Simulation summary

NiSb(10-10)/SnO(001) by r²SCAN+rVV10 with HSE06 band edges (remark: this method failed a lab check: a barrier's change between two metals on one substrate) => electron barrier 0.04 eV, hole barrier 0.21 eV
Nb(110)/Sr-terminated SrZrO3(010) by r²SCAN+rVV10 with HSE06 band edges => electron barrier 0.92 eV
Ti5Si3(10-11)/Ag3AsSe3(11-20) by r²SCAN+rVV10 with HSE06 band edges (remark: this method failed a lab check: a barrier's change between two metals on one substrate) => electron barrier 1.01 eV, hole barrier 0.34 eV
Fm-3m HfC(100) on I-4 BAsO4(100), fit 2 by r²SCAN+rVV10 with HSE06 band edges (remark: this method failed a lab check: a barrier's change between two metals on one substrate) => electron barrier 0.339 eV, hole barrier 6.41 eV
TiNi–AlGaN2(10-10) interface by r²SCAN with HSE06 band edges (remark: this method failed its lab check) => electron barrier 1.80 eV, hole barrier 2.38 eV
Co2MnSi(110)/PbTi3O7(100), lattice match 2 by r²SCAN+rVV10 with HSE06 band edges (remark: this method failed a lab check: a barrier's change between two metals on one substrate) => electron barrier 1.18 eV, hole barrier 2.10 eV
ZrAl3–SiGe(001) interface by r²SCAN with HSE06 band edges (remark: this method failed its lab check) => electron barrier 0.07 eV, hole barrier 0.96 eV
amorphous AlLaO3 on Ge by r²SCAN with hybrid band edges (remark: a learned potential made the glass; this method failed its lab check) => electron barrier 3.098 eV, hole barrier 2.426 eV; vs experiment: the interface of Ge with LaAlO3: valence band offset = 2.9 eV (Ge's edge is the higher, MBE film, internal photoemission); the interface of LaAlO3 with Ge: conduction band offset = 2.2 eV (in size)
Ti3AlN(110)/perovskite CaSnO3(001) by r²SCAN+rVV10 with HSE06 band edges (remark: this method failed a lab check: a barrier's change between two metals on one substrate) => electron barrier 0.10 eV, hole barrier 4.10 eV
Cd(0001)/Sr-terminated SrZrO3(101) by r²SCAN+rVV10 with HSE06 band edges => electron barrier 2.17 eV
Re–InAlAs2(110) interface by r²SCAN with HSE06 band edges (remark: this method failed a lab check: a barrier's change between two contacts on one III–V crystal; this method failed a lab check: a barrier's change between two nitrides or other such compounds on Si or Ge) => electron barrier 0.287 eV, hole barrier 1.07 eV
YCu5(10-10)/MgO(100) by r²SCAN+rVV10 with HSE06 band edges (remark: this method failed a lab check: a barrier's change between two metals on one substrate) => electron barrier 2.42 eV, hole barrier 4.28 eV
PtSi on InGaAs2(110) by r²SCAN with HSE06 band edges (remark: this method failed a lab check: a barrier's change between two contacts on one III–V crystal; this method failed a lab check: a barrier's change between two nitrides or other such compounds on Si or Ge) => electron barrier -0.05 eV, hole barrier 0.56 eV
Pm-3m TmMg(100) on P42/nmc ZrO2(001) by r²SCAN+rVV10 with HSE06 band edges (remark: this method failed a lab check: a barrier's change between two metals on one substrate; 4f levels left out) => electron barrier 0.74 eV, hole barrier 4.95 eV
Pt3Ge(101)/AlF3(0001) by r²SCAN+rVV10 with HSE06 band edges (remark: this method failed a lab check: a barrier's change between two metals on one substrate) => electron barrier 5.31 eV, hole barrier 5.44 eV
Ta(110)/BeO(10−10) by r²SCAN+rVV10 with HSE06 band edges => electron barrier 4.84 eV
Zr2Cu–Si(111) interface by r²SCAN with HSE06 band edges (remark: this method failed its lab check) => electron barrier 0.24 eV, hole barrier 0.88 eV
YGa2–CdZnTe2(110) interface by r²SCAN with HSE06 band edges (remark: this method failed its lab check) => electron barrier 0.29 eV, hole barrier 1.18 eV
VNi2–CdZnTe2(001) interface by r²SCAN with HSE06 band edges (remark: this method failed its lab check) => electron barrier 0.82 eV, hole barrier 0.66 eV
VRh–6H-SiC(0001) interface by r²SCAN with HSE06 band edges (remark: this method failed its lab check) => electron barrier 1.19 eV, hole barrier 1.72 eV
TaCo3–6H-SiC(0001) interface by r²SCAN with HSE06 band edges (remark: this method failed its lab check) => electron barrier 1.45 eV, hole barrier 1.46 eV
Pnma FeB(110) on P21/c ZrO2(111) by r²SCAN+rVV10 with HSE06 band edges (remark: this method failed a lab check: a barrier's change between two metals on one substrate) => electron barrier 1.83 eV, hole barrier 3.37 eV
Zn on InGaAs2(001) by r²SCAN with HSE06 band edges (remark: this method failed a lab check: a barrier's change between two contacts on one III–V crystal; this method failed a lab check: a barrier's change between two nitrides or other such compounds on Si or Ge) => electron barrier 0.00785 eV, hole barrier 0.511 eV
NdZn(100)/GaP(100) by r²SCAN+rVV10 with HSE06 band edges (remark: this method failed a lab check: a barrier's change between two metals on one substrate; 4f levels left out) => electron barrier 1.15 eV, hole barrier 1.06 eV